Computed values

Calculations on hexagonal Fe₃As (P6₃/mmc, no. 194) with DFT-r2SCAN yield a net moment per formula unit of 8.19 μB.
With DFT-PBEsol, we obtain for cubic K₂AgCoF₆ (Fm-3m, no. 225) (remark: other calculations of this phase find no net moment) a total spin moment of 2.85 μB/formula unit.
With r2SCAN+rVV10, we obtain for monoclinic AlTi₂Se₄ (P2₁/m, no. 11) (remark: the magnetic order is undecided) a total magnetic moment of 1.32 μB per formula unit.
With r2SCAN+U, we obtain for monoclinic CaCu₂V₂O₈ (P2₁/c, no. 14) (remark: the magnetic order is undecided) a net moment per formula unit of 0.00 μB.
With r2SCAN0, we obtain for CdSnF6 (R-3) a net moment of 0.00 μB/formula unit.
With LDA (VWN), we obtain for Ta2V2WFe (P4mm) a magnetic moment per formula unit of 0.25 μB.
With r2SCAN+rVV10, we obtain for orthorhombic AgInO(AsO₄) (Pnma, no. 62) a total spin moment per formula unit of 0.00 μB.
Calculations on Hf2TaV3C4 (P-3m1) with mBEEF (remark: another spin order may be lower) yield a magnetic moment of 2.80 μB per formula unit.
With r2SCAN+rVV10, we obtain for tetragonal Ag₂ZnI₄ (I-4, no. 82) a magnetic moment of 0.00 μB per formula unit.
Calculations on antifluorite Rb₂S (Fm-3m, no. 225) with DFT-PBE yield a net magnetic moment of 0.00 μB/formula unit.
With DFT-r2SCAN, we obtain for Co7Ir (P-6m2) a total magnetic moment of 13.13 μB/formula unit.
Calculations on hexagonal Ba₃Ir(CN)₃ (P6₃/m, no. 176) with DFT-r2SCAN yield a magnetic moment of 0.00 μB/formula unit.
With DFT-PBEsol, we obtain for rhombohedral CuFeMn₂O₆ (R3, no. 146) (remark: another spin order may be lower) a net moment of 1.0 μB/formula unit.
Calculations on orthorhombic KMn₃O₆ (Cmcm, no. 63) with DFT-r2SCAN yield a total spin moment of 0.00 μB/formula unit.
With DFT-r2SCAN, we obtain for rhombohedral La₃LuO₆ (R3, no. 146) a net moment per formula unit of 0.00 μB.
With DFT-r2SCAN, we obtain for orthorhombic KTaOF₄ (Immm, no. 71) a total spin moment of 0.00 μB/formula unit.